Calculated properties

Crystal; Space group; Theory; Result
K2SnI6; P21/c; PET-OMat-S (machine-learned potential); conventional cell volume (Z = 2) 811.9 Å³
BaSr2V3O9; P-3m1, trigonal; PBEsol; "conventional cell volume 170.4 Å³; number of atoms in the cell 15"
B4CO4; I-4, tetragonal; PBEsol; conventional cell volume (Z = 2) 120.1 Å³
LiSi8; P-43m; PBEsol; "conventional cell volume 164.9 Å³; number of formula units Z 1"
BaZnO2; Cmcm; PBEsol; "conventional cell volume 242.2 Å³; number of formula units Z 4"
LaAuO3; Pbcm, orthorhombic; r²SCAN; conventional cell volume (Z = 4) 302.6 Å³
AlB3P2As2; Cmm2; PBEsol; "conventional cell volume 235.1 Å³; number of atoms in the cell 16"
C3S8; P-1, triclinic; rVV10; "conventional cell volume 449.4 Å³; number of formula units Z 2"
Hf2CoNiSi2Ge2; Pm, monoclinic; HSE06; "conventional cell volume 117.3 Å³; number of atoms in the cell 8"
CaZn2In; P4/mmm; GAM; conventional cell volume (Z = 1) 91.35 Å³
HfZrTi6N8; P2/m; optB88-vdW; "conventional cell volume 163.3 Å³; number of formula units Z 1"
Ge2Bi2SeTe4; Cm, monoclinic; PET-MAD-S 1.6 (machine-learned potential); "conventional cell volume 587.9 Å³; number of atoms in the cell 18; volume per atom 32.66 Å³"
Al4TiO8; C2/m, monoclinic; rigid-ion Morse (force field); "conventional cell volume 255.7 Å³; number of formula units Z 2"
Y2SbTe; R-3m; r²SCAN-L; "conventional cell volume (hexagonal axes) 353.8 Å³; number of formula units Z 3"
Li5AlSi; R3m, rhombohedral; PBE; "conventional cell volume (hexagonal axes) 322.8 Å³; number of formula units Z 3; volume per atom 15.37 Å³"
RbFe(SeO4)2; P-3, trigonal; r²SCAN+U; conventional cell volume (12 atoms) 187.1 Å³